Q: What does TPSS give for Heusler Ni₂MnSn (Fm3̄m)?
A: The cell volume (Z = 4) is 214.6 Å³.

Task: estimate the LDA result for MgScNO (P4/mmm).
Answer: cell volume (Z = 1) 40.52 Å³

Q: What does rev-vdW-DF2 give for iron dichloride (R3̄m)?
A: The cell volume (hexagonal axes) is 183.6 Å³ and the number of formula units Z is 3.

Q: What does r²SCAN give for Pd₃AgS (Pma2)?
A: The cell volume (10 atoms) is 175.2 Å³ and the volume per atom is 17.52 Å³.